According to PET-OMat-S (machine-learned potential), NiPd4 (I4/mmm) has a conventional cell volume (10 atoms) of 144.6 Å³.

At the PBEsol level, AlGaN2 (P3m1) shows a volume of the unit cell (12 atoms) of 130.9 Å³.

At the PBE level, L12 PdCu3 (Pm-3m) shows a volume of the unit cell of 51.85 Å³, a number of formula units Z of 1 and a volume per atom of 12.96 Å³.

At the r2SCAN+rVV10 level, Be13Ca (Fm-3c) shows a conventional cell volume of 1073 Å³ and a number of atoms in the cell of 112.

According to GAM, Br3In2Na (Immm) has a unit cell volume of 442.4 Å³ and a number of atoms in the cell of 12.

At the PBE+D3(BJ) level, rhombohedral antimony selenide shows a cell volume V (hexagonal axes) of 392.7 Å³ and a number of atoms in the cell of 15.

At the HSE06 level, Ag2BaSnS4 (I222) shows a unit cell volume of 410.7 Å³, a number of formula units Z of 2 and a volume per atom of 25.67 Å³.

According to PBEsol, AlS2Tl (I4/mcm) has a cell volume of 381.9 Å³ and a number of formula units Z of 4.

According to r²SCAN, delta-TiH2 (Fm-3m) has a unit cell volume of 85.43 Å³ and a number of atoms in the cell of 12.

At the PET-OMat-S (machine-learned potential) level, CNNb2Ti2 (Pm) shows a cell volume (Z = 1) of 80.17 Å³.

At the GFN1-xTB (tight binding) level, carbon (R-3m) shows a volume of the conventional unit cell (hexagonal axes) of 104.4 Å³ and a number of atoms in the cell of 12.

According to EAM (force field), Co2Fe2Ni (I4mm) has a cell volume (Z = 2) of 112.8 Å³.

According to PBEsol, AlAsGaIn2P3 (Cm) has a cell volume V of 372.2 Å³ and a number of formula units Z of 2.

According to HSE06, F6InP (R-3) has a conventional cell volume (hexagonal axes) of 374.1 Å³ and a number of formula units Z of 3.

At the r²SCAN level, Cs4InF5 (I4) shows a cell volume (20 atoms) of 511.5 Å³ and a volume per atom of 25.57 Å³.

At the PBEsol level, AgCdHg2Y4 (R-3m) shows a conventional cell volume (hexagonal axes) of 582.9 Å³ and a number of atoms in the cell of 24.

At the r2SCAN+rVV10 level, BaIn2Te4 (Cccm) shows a unit cell volume (Z = 4) of 1057 Å³.

At the r2SCAN+rVV10 level, Au3Cd5Sr2 (Cmc2_1) shows a unit cell volume of 946.0 Å³ and a number of atoms in the cell of 40.

At the r2SCAN+rVV10 level, Ba2SrTe2 (P4/mbm) shows a unit cell volume of 398.4 Å³, a number of atoms in the cell of 10 and a volume per atom of 39.84 Å³.

At the LDA level, NaCl-type lithium bromide shows a volume of the conventional unit cell (Z = 4) of 150.5 Å³.

According to LDA, 1T-platinum diselenide has a unit cell volume (3 atoms) of 59.34 Å³ and a volume per atom of 19.78 Å³.

At the r²SCAN level, ClLi4 (I4_1/amd) shows a unit cell volume (20 atoms) of 406.8 Å³.

According to PBEsol, Na2O12SrV4 (P4/nbm) has a unit-cell volume (Z = 2) of 556.1 Å³ and a volume per atom of 14.64 Å³.

According to PBEsol, CFe2SiTh (Cmcm) has a volume of the conventional unit cell (20 atoms) of 273.6 Å³ and a volume per atom of 13.68 Å³.